| Compound | Symmetry | System | Theory | Remark | Result |
|---|---|---|---|---|---|
| triclinic Pu2BrCl8 | P-1, No. 2 | - | r²SCAN+rVV10 shifted to the HSE06 gap | - | refractive index at 45° from [001] at a wavelength of 589 nm 1.98; refractive index at 53° from [001] at a wavelength of 589 nm 2.19; n(589 nm) at 46° from the b axis 2.87 |
| BiTeS | C2/m | electrons | HSE06+SOC | - | max. power factor/τ (T = 300 K) 33 ×10¹⁰ W/(m K² s); max. power factor/τ (T = 600 K) 76 ×10¹⁰ W/(m K² s); max. power factor/τ (T = 900 K) 99 ×10¹⁰ W/(m K² s) |
| hexagonal Sc2O2S | P63/mmc, No. 194 | interstitial S (S_i), in the growth that favours it most | r²SCAN with HSE06 band edges | - | formation energy (EF = Eg/2) 4.25 eV |
| cubic TlLi3 | Fm-3m, No. 225 | +1% biaxial strain in the (111) plane, other dimensions held | HISS | - | density of states N(E) averaged over approximately EF ± 0.2 eV 0.341 states/eV per atom; average Fermi velocity 9.820 10⁵ m/s; strain energy 0.715 meV per atom; direction-averaged in-plane stress σip (positive for tension) 0.632 GPa |
| rhombohedral BiLuO3 | R-3, No. 148 | - | r2SCAN | - | Bi 6p orbital occupancy per atom 1.4; VBM-referenced center of mass of the occupied Bi 6p partial DOS -3.82 eV; O 2p orbital occupancy per atom 5.0; VBM-referenced center of mass of the occupied O 2p partial DOS -2.51 eV |
| Mg3HfPd4 | P4/mmm | (110) surface, 11.5 Å film | WC | - | work function 3.85 eV |
| trigonal Mg2SrAs2 | P-3m1, No. 164 | substitutional La on the Sr site (La_Sr), in the growth that favours it most | r²SCAN+rVV10 with HSE06 band edges | further charges may be stable | formation energy at the VBM for charge state +1 -1.46 eV; formation energy at the VBM for charge state 0 0.46 eV |
| cubic FeLuBa2O6 | Fm-3m, No. 225 | - | r²SCAN+U | - | Ba-projected ⟨ωph⟩ 114 cm^-1; Lu-projected ⟨ωph⟩ 139 cm^-1; Fe-projected ⟨ωph⟩ 328 cm^-1; O-projected ⟨ωph⟩ 372 cm^-1 |
| rhombohedral MoW7 | R-3m, No. 166 | - | r²SCAN+DMFT at 600 K with a fixed double counting, paramagnetic | - | Eg (DMFT, paramagnetic) 0.0 eV; DMFT mass enhancement 1.00; coefficient of the T-linear electronic heat capacity per formula unit in DMFT 8.8 mJ/(mol K²); largest instantaneous local magnetic moment along one axis from DMFT 1.70 μ_B; largest screened local moment along one axis from paramagnetic DMFT 0.10 μ_B |
| trigonal GaTi10Sb6 | P-31m, No. 162 | - | r2SCAN | - | V/N 18.4 Å³/atom |
| Ta2NbW5 | I4/mmm | - | r2SCAN | - | E_f -0.09 eV per atom |
| tetragonal AlPdMg2 | P4/mmm, No. 123 | -1.2% uniaxial strain along [100] | LDA | - | V/N 16.4 Å³/atom |
| monoclinic HfZnLaAs3 | P21/m, No. 11 | neutral interstitial Zn (Zn_i), 24-atom cell, from the pure elements | PBEsol | - | E_f 0.61 eV |
| Fr2NaLaCl6 | Fm-3m | - | r²SCAN+rVV10 | - | E_f -2.51 eV per atom |
| Li4AgCl5 | R3m | - | vdW-DF-C09 | without LO-TO splitting | highest optical phonon frequency at Γ 439 cm^-1 |
| Sc6Mg5In | Cmmm | - | r2SCAN | metallic, and in good metals electrons carry most of the heat | ratio of bulk to shear moduli (K/G) 1.62; longitudinal sound velocity 5.75 km s⁻¹; transverse acoustic velocity 3.34 km s⁻¹; average acoustic velocity 3.71 km s⁻¹; Debye temp. 389 K; minimum lattice thermal conductivity 0.86 W/(m K) |